Calculated properties

When orthorhombic Co5 Ga6 Ir1 (space group Cmmm) is calculated with r2SCAN meta-GGA (remark: metallic, and in good metals electrons carry most of the heat), the ratio of bulk to shear moduli (K/G) is 2.31, the v_l is 5.37 km s⁻¹, the transverse sound velocity is 2.81 km s⁻¹, the average sound velocity is 3.15 km s⁻¹, the Debye temperature is 408 K and the theoretical minimum κ_L is 1.2 W/(m·K).